{"compound": "tetragonal O4Rb2SbTl", "space_group": "I-4, #82", "method": "DFT-r2SCAN", "electron mass (in the ab plane) [m_e]": 6.7, "electron mass (along c) [m_e]": 0.97}
{"compound": "monoclinic C6H10Br2Cl2CuN8", "space_group": "P2_1/c, #14", "method": "r2SCAN+rVV10", "electron mass (along c) [m_e]": 3.0, "electron mass (along b) [m_e]": 5.4}
{"compound": "NaAg2ICl8", "space_group": "P2/m", "method": "r2SCAN+rVV10", "electron mass (along b) [m_e]": 5.0, "electron mass (along a) [m_e]": 5.8}
{"compound": "triclinic C8H12Cl2N4Zn", "space_group": "P-1, #2", "method": "r2SCAN+rVV10", "electron mass (at 6° from [1−10]) [m_e]": 1.6, "electron mass (at 21° from [110]) [m_e]": 3.9}
{"compound": "monoclinic DyF5Sr", "space_group": "C2/c, #15", "method": "DFT-r2SCAN", "electron mass (along b) [m_e]": 0.75, "electron mass (normal to the bc plane) [m_e]": 0.77, "electron mass (along c) [m_e]": 1.0}
{"compound": "orthorhombic Ce2Cs2S5", "space_group": "Cmce, #64", "method": "r2SCAN+rVV10", "electron mass (along b) [m_e]": 14, "electron mass (along c) [m_e]": 14}
{"compound": "monoclinic Ag5AuF6", "space_group": "C2/m, #12", "method": "DFT-r2SCAN", "electron mass (at 16° from a) [m_e]": 0.73, "electron mass (along b) [m_e]": 1.2, "electron mass (at 16° from the normal to the ab plane) [m_e]": 2.3}
{"compound": "monoclinic CdFO4Re", "space_group": "C2/m, #12", "method": "DFT-r2SCAN", "electron mass (along b) [m_e]": 3.9, "electron mass (at 17° from [101]) [m_e]": 6.7, "electron mass (at 5° from [10−1]) [m_e]": 19}